DFT results

Task: estimate the r²SCAN result for intermetallic Sr$_2$Ag$_9$Zn$_6$ [P6/mmm].
Answer: average partial charge on strontium by Bader partitioning 1.40 e, average partial charge on silver by Bader partitioning -0.36 e and average partial charge on zinc by Bader partitioning 0.08 e

Q: What does r²SCAN give for Ca2Ga3Si [Pmm2]?
A: The average partial charge on calcium by Bader partitioning is 1.40 e, the average partial charge on gallium by Bader partitioning is -0.62 e and the average partial charge on silicon by Bader partitioning is -0.93 e.

Task: estimate the r²SCAN result for La5Mg8Ge8 [C2/m].
Answer: average partial charge on lanthanum by Bader partitioning 1.43 e, average partial charge on magnesium by Bader partitioning 1.50 e and average partial charge on germanium by Bader partitioning -2.39 e

Q: What does r²SCAN give for Cu$_2$MgO$_4$ (copper magnesium oxide) [Cmcm]?
A: The average partial charge on copper by Bader partitioning is 1.42 e, the average partial charge on magnesium by Bader partitioning is 1.77 e and the average partial charge on oxygen by Bader partitioning is -1.15 e.

Task: estimate the r2SCAN+rVV10 result for ZrTaS4 [C2/m].
Answer: average partial charge on zirconium by Bader partitioning 2.08 e, average partial charge on tantalum by Bader partitioning 2.05 e and average partial charge on sulfur by Bader partitioning -1.03 e

Task: estimate the r2SCAN+rVV10 result for CdAs2 [Pna21].
Answer: average partial charge on cadmium by Bader partitioning 0.54 e and average partial charge on arsenic by Bader partitioning -0.27 e

Task: estimate the r²SCAN result for BaCuF$_5$ (barium copper fluoride) [Immm].
Answer: average partial charge on barium by Bader partitioning 1.77 e, average partial charge on copper by Bader partitioning 1.59 e and average partial charge on fluorine by Bader partitioning -0.67 e

Task: estimate the r²SCAN result for intermetallic Ca$_2$ScPd$_5$Zn$_2$ [P4/mbm].
Answer: average partial charge on calcium by Bader partitioning 1.39 e, average partial charge on scandium by Bader partitioning 1.62 e, average partial charge on palladium by Bader partitioning -0.95 e and average partial charge on zinc by Bader partitioning 0.17 e

Task: estimate the r2SCAN+rVV10 result for C$_{11}$H$_{18}$N$_4$O$_2$S$_2$ [P$\bar{1}$].
Answer: average partial charge on carbon by Bader partitioning 0.33 e, average partial charge on hydrogen by Bader partitioning 0.06 e, average partial charge on oxygen by Bader partitioning -0.59 e, average partial charge on nitrogen by Bader partitioning -0.85 e and average partial charge on sulfur by Bader partitioning -0.02 e

Q: What does r²SCAN give for C$_2$Hf$_6$N$_3$ [P$\bar{3}$1m]?
A: The average partial charge on hafnium by Bader partitioning is 1.66 e, the average partial charge on carbon by Bader partitioning is -2.08 e and the average partial charge on nitrogen by Bader partitioning is -1.93 e.

Q: What does r²SCAN give for intermetallic Ga$_5$Al [Cmmm]?
A: The average partial charge on gallium by Bader partitioning is -0.13 e and the average partial charge on aluminum by Bader partitioning is 0.66 e.

Q: What does r²SCAN give for intermetallic Hf$_2$Pt$_3$Zn [P4mm]?
A: The average partial charge on hafnium by Bader partitioning is 1.88 e, the average partial charge on platinum by Bader partitioning is -1.28 e and the average partial charge on zinc by Bader partitioning is 0.08 e.

Task: estimate the r²SCAN result for Zr2RhIn [P4/mmm].
Answer: average partial charge on zirconium by Bader partitioning 1.22 e, average partial charge on rhodium by Bader partitioning -1.57 e and average partial charge on indium by Bader partitioning -0.86 e

Task: estimate the r²SCAN result for Y2Pt9Sb [P4/mmm].
Answer: average partial charge on yttrium by Bader partitioning 1.81 e, average partial charge on platinum by Bader partitioning -0.52 e and average partial charge on antimony by Bader partitioning 1.07 e

Task: estimate the r²SCAN result for Ba$_6$Sc$_2$Al$_4$O$_{15}$ (barium scandium aluminum oxide) [P2/c].
Answer: average partial charge on barium by Bader partitioning 1.56 e, average partial charge on scandium by Bader partitioning 2.11 e, average partial charge on aluminum by Bader partitioning 2.54 e and average partial charge on oxygen by Bader partitioning -1.58 e

Task: estimate the r²SCAN result for N$_2$PSnTi$_4$ [P$\bar{6}$m2].
Answer: average partial charge on titanium by Bader partitioning 1.53 e, average partial charge on tin by Bader partitioning -0.93 e, average partial charge on phosphorus by Bader partitioning -1.38 e and average partial charge on nitrogen by Bader partitioning -1.91 e

Q: What does r²SCAN give for LiBaZr2F11 [I4/m]?
A: The average partial charge on lithium by Bader partitioning is 0.92 e, the average partial charge on barium by Bader partitioning is 1.79 e, the average partial charge on zirconium by Bader partitioning is 2.90 e and the average partial charge on fluorine by Bader partitioning is -0.77 e.

Task: estimate the r2SCAN+rVV10 result for C14H32Cl8Fe2N4O6 [P-1].
Answer: average partial charge on nitrogen by Bader partitioning -1.08 e, average partial charge on hydrogen by Bader partitioning 0.22 e, average partial charge on iron by Bader partitioning 1.70 e, average partial charge on carbon by Bader partitioning 0.47 e, average partial charge on oxygen by Bader partitioning -1.24 e and average partial charge on chlorine by Bader partitioning -0.66 e

Q: What does r²SCAN give for intermetallic LaSc$_5$Ru$_4$ [P4/mmm]?
A: The average partial charge on lanthanum by Bader partitioning is -0.21 e, the average partial charge on scandium by Bader partitioning is 1.41 e and the average partial charge on ruthenium by Bader partitioning is -1.71 e.

Task: estimate the r²SCAN result for CPuRe$_2$Si [Cmcm].
Answer: average partial charge on plutonium by Bader partitioning 1.57 e, average partial charge on rhenium by Bader partitioning -0.04 e, average partial charge on silicon by Bader partitioning -0.10 e and average partial charge on carbon by Bader partitioning -1.38 e

Task: estimate the r2SCAN+U result for Mn$_2$O$_7$Si$_2$ [C2/m].
Answer: average partial charge on manganese by Bader partitioning 1.90 e, average partial charge on silicon by Bader partitioning 3.34 e and average partial charge on oxygen by Bader partitioning -1.50 e

Task: estimate the r2SCAN+U result for RbNiCl3 [P63/mmc].
Answer: average partial charge on rubidium by Bader partitioning 0.89 e, average partial charge on nickel by Bader partitioning 1.16 e and average partial charge on chlorine by Bader partitioning -0.69 e

Q: What does r²SCAN give for Ca2Zn4Ga3Ge [P-4m2]?
A: The average partial charge on calcium by Bader partitioning is 1.40 e, the average partial charge on zinc by Bader partitioning is -0.22 e, the average partial charge on gallium by Bader partitioning is -0.45 e and the average partial charge on germanium by Bader partitioning is -0.56 e.

Task: estimate the r2SCAN+U result for KW$_3$Cl$_9$ (potassium tungsten chloride) [P$\bar{3}$1m].
Answer: average partial charge on potassium by Bader partitioning 0.90 e, average partial charge on tungsten by Bader partitioning 1.48 e and average partial charge on chlorine by Bader partitioning -0.59 e

Task: estimate the r²SCAN result for Na3IrO4 [Cmmm].
Answer: average partial charge on sodium by Bader partitioning 0.87 e, average partial charge on iridium by Bader partitioning 1.91 e and average partial charge on oxygen by Bader partitioning -1.13 e

Q: What does r2SCAN+rVV10 give for Fr2CoSe2 [Ibam]?
A: The average partial charge on francium by Bader partitioning is 0.77 e, the average partial charge on cobalt by Bader partitioning is 0.73 e and the average partial charge on selenium by Bader partitioning is -1.13 e.

Q: What does r²SCAN give for NbV5Ru4 [P4/mmm]?
A: The average partial charge on niobium by Bader partitioning is 0.01 e, the average partial charge on vanadium by Bader partitioning is 0.93 e and the average partial charge on ruthenium by Bader partitioning is -1.16 e.

Task: estimate the r2SCAN+U result for K$_2$PbNiF$_6$ (potassium lead nickel fluoride) [Pmmn].
Answer: average partial charge on potassium by Bader partitioning 0.90 e, average partial charge on lead by Bader partitioning 1.59 e, average partial charge on nickel by Bader partitioning 1.48 e and average partial charge on fluorine by Bader partitioning -0.81 e

Task: estimate the r²SCAN result for MnCrN$_2$ (manganese chromium nitride) [P6$_3$/mmc].
Answer: average partial charge on manganese by Bader partitioning 1.40 e, average partial charge on chromium by Bader partitioning 1.50 e and average partial charge on nitrogen by Bader partitioning -1.45 e

Q: What does r²SCAN give for CuCoAlSe$_4$ (copper cobalt aluminum selenide) [P4$_1$22]?
A: The average partial charge on copper by Bader partitioning is 0.48 e, the average partial charge on cobalt by Bader partitioning is 0.61 e, the average partial charge on aluminum by Bader partitioning is 2.22 e and the average partial charge on selenium by Bader partitioning is -0.83 e.

Q: What does r²SCAN give for potassium hexafluorogallate (K$_3$GaF$_6$) [R$\bar{3}$]?
A: The average partial charge on potassium by Bader partitioning is 0.90 e, the average partial charge on gallium by Bader partitioning is 2.19 e and the average partial charge on fluorine by Bader partitioning is -0.81 e.

Task: estimate the r²SCAN result for intermetallic CaLa$_2$Ir$_2$ [P4/mbm].
Answer: average partial charge on calcium by Bader partitioning 1.03 e, average partial charge on lanthanum by Bader partitioning 1.31 e and average partial charge on iridium by Bader partitioning -1.83 e